| formula | symmetry | method | highest vibration at Γ, without the longitudinal shift, in HSE06 [cm⁻¹] | scattering efficiency of the strongest Raman line between 150 and 450 cm⁻¹ in HSE06 [10⁻⁹ per cm and steradian] | scattering efficiency of all the Raman lines between 150 and 450 cm⁻¹, longitudinal ones aside, in HSE06 [10⁻⁹ per cm and steradian] | share of the strongest Raman line between 150 and 450 cm⁻¹ in the spectrum's area, in HSE06 [%] | strongest Raman line between 150 and 450 cm⁻¹ in HSE06 [cm⁻¹] |
|---|---|---|---|---|---|---|---|
| Cu4TiS4 | I-42m | HSE06 | 439 | 3149.0 | 5867.0 | 38 | 407 |